Calculated properties

HgBiAs [R3m] by PBEsol -> N(E) within ~0.2 eV of EF 0.291 states/eV per atom, average electron speed at the Fermi level 7.737 10⁵ m/s, polycrystalline shear modulus in the Voigt-Reuss-Hill approximation 12.07 GPa, aggregate Young's modulus Y (VRH) 31.24 GPa, elastic stiffness c11 51.76 GPa, elastic stiffness c12 24.65 GPa
BaInPtSn2 [Imm2] by PBEsol (remark: without LO-TO splitting) -> ω_max(Γ) 179 cm^-1